crystal & space group & system & theory & result \\
\hline
Pt$_{6}$AgZn & P4/mmm & - & r2SCAN & energy above hull 36 meV/atom; cohesive energy 4.99 eV/atom; states at Fermi level 0.79 per eV per atom; unenhanced Sommerfeld coefficient 14.80 mJ/(mol K²); density 18.34 g/cm³; formation energy with spin-orbit coupling -0.160 eV/atom \\
V$_{5}$WAl$_{2}$ & Pbam & - & r2SCAN & energy above hull 89 meV/atom; cohesive energy 4.98 eV/atom; states at Fermi level 0.73 per eV per atom; unenhanced Sommerfeld coefficient 13.84 mJ/(mol K²); density 7.31 g/cm³; formation energy with spin-orbit coupling -0.159 eV/atom \\
NbGeO$_{4}$ & Cmmm & periodic 1/1 multilayer & PBEsol+DMFT & electronic heat capacity coefficient γ 5.214 mJ/(mol K²) \\
CaRh$_{2}$Ga$_{3}$ & Cmcm & - & r2SCAN & energy above hull 0.0 meV/atom; cohesive energy 4.31 eV/atom; states at Fermi level 0.42 per eV per atom; unenhanced Sommerfeld coefficient 5.94 mJ/(mol K²); density 7.07 g/cm³ \\